Computed values

formula; space group; method; result; experiment
Cu2Ga3Hf2; C2/m, No. 12; r²SCAN; "ΔE_hull 67 meV per atom; energy of cohesion 4.51 eV/atom; DOS at E_F 0.36 per eV per atom; unrenormalized Sommerfeld coefficient γ_0 5.88 mJ/(mol K²); mass density 10.43 g/cm3; formation energy per atom including spin-orbit coupling -0.364 eV/atom"; -
SrRh2P2; I4/mmm; r²SCAN; "ΔE_hull 50 meV per atom; energy of cohesion 4.94 eV/atom; DOS at E_F 0.56 per eV per atom; unrenormalized Sommerfeld coefficient γ_0 6.60 mJ/(mol K²); mass density 6.40 g/cm3"; -
Na2Tl3OsO6; C2/m; r²SCAN; "ΔE_hull 13 meV per atom; energy of cohesion 3.97 eV/atom; DOS at E_F 0.20 per eV per atom; unrenormalized Sommerfeld coefficient γ_0 5.8 mJ/(mol K²); mass density 8.62 g/cm3; formation energy per atom including spin-orbit coupling -1.143 eV/atom"; -
Ca2GaGe3; Fmmm; r²SCAN; "ΔE_hull 115 meV per atom; energy of cohesion 3.58 eV/atom; DOS at E_F 0.35 per eV per atom; unrenormalized Sommerfeld coefficient γ_0 4.92 mJ/(mol K²); mass density 4.45 g/cm3"; -
Cr3Se4; P-3m1, No. 164; r2SCAN+rVV10; "ΔE_hull 67 meV per atom; energy of cohesion 3.91 eV/atom; DOS at E_F 0.31 per eV per atom; unrenormalized Sommerfeld coefficient γ_0 5.11 mJ/(mol K²); mass density 5.65 g/cm3"; Cr3Se4 (monoclinic, NiAs-related, C2/m): density 5.818 g/cm³ (X-ray density, X-ray diffraction)
RbSe8V5; C2/m, No. 12; r²SCAN; "ΔE_hull 0.0 meV per atom; energy of cohesion 4.24 eV/atom; DOS at E_F 0.19 per eV per atom; unrenormalized Sommerfeld coefficient γ_0 6.3 mJ/(mol K²); mass density 5.29 g/cm3"; -
BiPdSb; F-43m, No. 216; r2SCAN+rVV10; "ΔE_hull 57 meV per atom; energy of cohesion 3.50 eV/atom; DOS at E_F 0.27 per eV per atom; unrenormalized Sommerfeld coefficient γ_0 1.92 mJ/(mol K²); mass density 9.79 g/cm3; formation energy per atom including spin-orbit coupling -0.189 eV/atom"; -
As5Zn6; R-3c, No. 167; r²SCAN; "ΔE_hull 59 meV per atom; energy of cohesion 2.27 eV/atom; DOS at E_F 0.39 per eV per atom; unrenormalized Sommerfeld coefficient γ_0 10.2 mJ/(mol K²); mass density 6.03 g/cm3"; -